DFT results

GFN1-xTB (tight binding) run on Al₃P₂As [P3m1, #156] finished: unit cell volume = 128.7 Å³, number of formula units Z = 1, volume per atom = 21.45 Å³
r2SCAN run on RhOF [P2₁/c, #14] finished: unit cell volume = 133.2 Å³, number of formula units Z = 4
r2SCAN run on Al₂MgGe₂ [P3̄m1, #164] finished: unit cell volume = 98.15 Å³, number of atoms in the cell = 5
EAM (force field) run on Cu₅NiPt₄ [P4/mmm, #123] (remark: doubtful: it relaxed to a cell whose proportions differ from the given one's by over 8%) finished: unit cell volume = 124.8 Å³, number of atoms in the cell = 10, volume per atom = 12.48 Å³
PBE+D3(BJ) run on SrCu2Ga [R-3m] finished: unit cell volume (hexagonal axes, 12 atoms) = 244.1 Å³
r2SCAN+rVV10 run on K2BiBr6 [P21/c] finished: unit cell volume (18 atoms) = 601.9 Å³, volume per atom = 33.44 Å³
r2SCAN run on Ti2C [Fd-3m] finished: unit cell volume (Z = 16) = 640.8 Å³, volume per atom = 13.35 Å³
r2SCAN run on V₂NiS₄ [C2/m, #12] finished: unit cell volume (Z = 2) = 225.0 Å³
r2SCAN+D4 run on ZnHgMgSSe₂ [Cc, #9] finished: unit cell volume = 587.8 Å³, number of formula units Z = 4
MACE-MPA-0 (machine-learned potential) run on CoNiSi₄ [R3̄m, #166] finished: unit cell volume (hexagonal axes) = 236.5 Å³, number of formula units Z = 3, volume per atom = 13.14 Å³
r2SCAN+rVV10 run on TaReSi [Pnma] finished: unit cell volume = 180.4 Å³, number of formula units Z = 4
r2SCAN run on Li3OsO4 [Cmmm] finished: unit cell volume = 138.4 Å³, number of atoms in the cell = 16
r2SCAN+rVV10 run on Mn₂PbI₆ [C2/m, #12] finished: unit cell volume = 662.7 Å³, number of formula units Z = 2
r2SCAN run on AlZnNi₄Mn₂ [P4/mmm, #123] finished: unit cell volume (8 atoms) = 95.60 Å³, volume per atom = 11.95 Å³
PBE+D3(BJ) run on TiSSe [P3m1] finished: unit cell volume = 57.87 Å³, number of atoms in the cell = 3, volume per atom = 19.29 Å³
LAK run on silver sulfide (Ag₂S) [Pn3̄m, #224] finished: unit cell volume = 167.0 Å³, number of formula units Z = 2
OFR2 run on ScRhCuSi [F-43m] finished: unit cell volume (16 atoms) = 224.8 Å³
r2SCAN+rVV10 run on Zr₂ScPo₃Te₃ [P3̄1m, #162] finished: unit cell volume = 574.4 Å³, number of atoms in the cell = 18
LDA run on Ag₂CaGe [R3̄m, #166] finished: unit cell volume (hexagonal axes) = 239.3 Å³, number of atoms in the cell = 12
r2SCAN run on Ni₂₀Ti₃Si₆ [Fm3̄m, #225] finished: unit cell volume = 1347 Å³, number of atoms in the cell = 116
BEEF-vdW run on LiCsTeO₃ [R3m, #160] finished: unit cell volume (hexagonal axes, 18 atoms) = 451.4 Å³
r2SCAN run on Al₂Cr₃Ti [P3̄m1, #164] finished: unit cell volume = 87.90 Å³, number of formula units Z = 1, volume per atom = 14.65 Å³
PBEsol run on Zn₃RhCa₂ [P6₃/mmc, #194] finished: unit cell volume (12 atoms) = 218.4 Å³
LDA run on MoW₃S₈ [Imm2, #44] finished: unit cell volume (24 atoms) = 407.1 Å³
PET-OMat-S+D3(BJ) (machine-learned potential) run on CaNa₂O₂ [P3̄m1, #164] finished: unit cell volume (5 atoms) = 67.72 Å³, volume per atom = 13.54 Å³
r2SCAN run on PdNi₃Y₄As₄ [Pmm2, #25] finished: unit cell volume (12 atoms) = 223.6 Å³
PET-OMat-S (machine-learned potential) run on Ga₂Ag₆Ca₃Sr [R3m, #160] finished: unit cell volume (hexagonal axes) = 816.6 Å³, number of formula units Z = 3
HSEsol run on tristrontium dibismuthide (Sr₃Bi₂) [P3̄m1, #164] finished: unit cell volume = 196.4 Å³, number of formula units Z = 1, volume per atom = 39.28 Å³
HSE12s run on Zn₃Au₂Nb [P4/mmm, #123] finished: unit cell volume = 96.09 Å³, number of formula units Z = 1, volume per atom = 16.01 Å³
SevenNet-0 (machine-learned potential) run on Y₂BeP₂S [P6̄m2, #187] finished: unit cell volume (6 atoms) = 150.3 Å³
r2SCAN run on Sc₂SrO₂ [I4/mmm, #139] finished: unit cell volume (Z = 8) = 816.4 Å³, volume per atom = 20.41 Å³
vdW-DF-cx run on Cu [Fm-3m] finished: unit cell volume = 45.63 Å³, number of atoms in the cell = 4